Calculated properties

ordered Ba₀.₇₅Ca₀.₂₅Te (Cmmm), +2% biaxial strain parallel to (001), zero out-of-plane strain by r2SCAN meta-GGA → ε(0) 14
MgHgCd₂Se₄ (I4̄2m) by r2SCAN and r2SCAN+rVV10 → ε(0) 11
gamma-germanium(IV) nitride (Fd3̄m) by r2SCAN+D3(BJ)-ATM → ε(0) 15 [measured: Ge3N4 (phase not stated): static permittivity 6.5 (film)]
delafossite PrCuO₂ by r2SCAN meta-GGA → ε(0) 12
NaN3 (I4/mcm) by r2SCAN meta-GGA → ε(0) 7 [measured: NaN3 (R-3m): static permittivity 6.4]
ZnNiAl₄O₈ (R3m) by r2SCAN+U and HSE06 → ε(0) 9
yttrium oxide hydroxide nitrate (P2₁) by r2SCAN meta-GGA → ε(0) 8
MgMnCr₄Se₈ (F4̄3m) by r2SCAN and HSE06 → ε(0) 11
hausmannite (trimanganese tetroxide) by r2SCAN, with HSE06's ε∞ → ε(0) 11
Ba₃HfTiSnO₉ (P3m1) by r2SCAN meta-GGA → ε(0) 38
CdN₆ (C2), under uniaxial strain of +2.4% in the [100] direction by DFT (PBEsol) → ε(0) 8
spinel cobalt chromite by HSE06 hybrid DFT → ε(0) 10
LiFePO4 (Pnma) by HSE06+D3 (remark: D3 may have made this false) → ε(0) 8
Ba₂Ga₆O₁₁ (Pnnm) by r2SCAN meta-GGA → ε(0) 12
YScCu₂O₂Te₂ (P4mm), lattice fixed to that of YScCu₂O₂Se₂ by DFT (PBEsol) → ε(0) 19
calcium peroxide (C2/c) by r2SCAN meta-GGA → ε(0) 9